Simulation summary

Formula & Symmetry & Case & Theory & Remark & Result \\
\hline
K$_2$Pr$_2$IrO$_7$ & R$\bar{3}$c & - & r²SCAN & 4f levels left out & energy above hull 0.0 meV/atom; density 6.14 g/cm³; net moment without 4f moments 0.00 μB per formula unit; formation energy with spin-orbit coupling -2.269 eV/atom \\
Li3TcH6 & Pnnm & - & r²SCAN & - & states at the Fermi level per eV per atom of its element (Tc 4d) 0.99; states at the Fermi level per eV per atom of its element (H 1s) 0.008 \\
Sr$_2$CaAu$_3$Si$_6$ & C2/m & constrained to the Sr$_2$CaPd$_3$Si$_6$ lattice & r²SCAN & doubtful: it relaxed to a cell whose proportions differ from the given one's by over 8% & lowest optical phonon at the zone centre (negative if imaginary) 50.94 cm⁻¹ \\
Mg$_2$SiO$_4$ & Pmma & - & r²SCAN & - & magnetic moment 0.00 μB/atom \\